Simulation summary

Q: What does r2SCAN and r2SCAN+rVV10 give for TmAgP2Se6 (P-31c)?
A: The clamped-ion dielectric permittivity ε(∞) is 6.93, the phonon contribution to the static permittivity is 4.29, the index of refraction (n) is 2.63, the birefringence is 0.469, the sub-gap reflectivity R is 0.202 and the electronic part of the polarisability (αel) is 39.7 Å³ per formula unit.